{"formula": "GaAl2N3", "sg": "P4/nmm, tetragonal", "case": "(110) biaxial strain, ε = -2.4%", "xc": "DFT (r2SCAN)", "energy relative to the unstrained cell [meV/atom]": 15.82, "mean in-plane stress, positive in tension [GPa]": -12.71}
{"formula": "Cs3IrF6(010) surface", "sg": "C2/m, monoclinic", "case": "9.6 Å slab", "xc": "DFT (r2SCAN)", "surface electron affinity [eV]": 1.29}
{"formula": "Sc3InS6", "sg": "R3, rhombohedral", "case": "Sc self-interstitial", "xc": "r²SCAN with HSE06 band edges", "remark": "further charges may be stable", "zero phonon line (hole capture at charge +2) [eV]": 1.57, "relaxation energy (hole capture at charge +2) [eV]": 0.40, "emission peak if radiative (hole capture at charge +2) [eV]": 1.17, "emission width at 300 K (hole capture at charge +2) [eV]": 0.36}
{"formula": "ZrSn2", "sg": "I4/mcm, tetragonal", "xc": "DFT (r2SCAN)", "formation energy [eV per atom]": -0.26}
{"formula": "P2Se", "sg": "Pm, monoclinic", "xc": "r²SCAN+rVV10", "mean Bader charge (P) [e]": 0.12, "mean Bader charge (Se) [e]": -0.24}
{"formula": "RbCu9HgMnSb4S13", "sg": "P1, triclinic", "xc": "hybrid DFT (HSE06)", "volume [Å³ per atom]": 21.5}
{"formula": "LiPbPuO5", "sg": "C2/c, monoclinic", "xc": "r²SCAN+U", "sizes of spin moments (with spin-orbit coupling, Pu) [μB]": 1.02}
{"formula": "HfNi2Si2", "sg": "I4/mmm, tetragonal", "case": "keeping the TiNi2Si2 lattice", "xc": "hybrid DFT (HSE06)", "remark": "without LO-TO splitting", "highest zone-center phonon frequency [cm⁻¹]": 541}
{"formula": "IrF4(110) surface", "sg": "Fdd2, orthorhombic", "case": "top layer a half-occupied layer of F, then a half-occupied layer of F and F", "xc": "DFT (r2SCAN)", "filled surface states above valence top [eV]": 0.14, "tensile surface stress averaged over directions [N/m]": 0.2}
{"formula": "C16H13BrFN3O2S", "sg": "P-1, triclinic", "xc": "r²SCAN+rVV10", "electrons per atom (filled shells, F 2p)": 5.2, "band centre from the valence band top (filled shells, F 2p) [eV]": -6.35}
{"formula": "GeP3", "sg": "R-3m, rhombohedral", "xc": "r²SCAN+SOC", "remark": "The undoped crystal's own electrons and holes change the coefficient by 10 μV/K or more up to 10²¹ per cm³ at 300 K, up to 10²¹ at 600 K and up to 10²¹ at 900 K, and the second set's often at heavier doping and lower temperature too. Those values hang on the overlap, and on giving electrons and holes the same relaxation time. r2SCAN can close a real gap. HSE06 gives these bands no gap", "undoped Seebeck coefficient (300 K) [μV/K]": 3, "undoped Seebeck coefficient (600 K) [μV/K]": 6, "undoped Seebeck coefficient (900 K) [μV/K]": 9}
{"formula": "HfPt7", "sg": "I4/mmm, tetragonal", "xc": "DFT (r2SCAN)", "states at Fermi level with spin-orbit coupling [per eV per atom]": 0.83, "cohesive energy with spin-orbit coupling [eV/atom]": 5.83}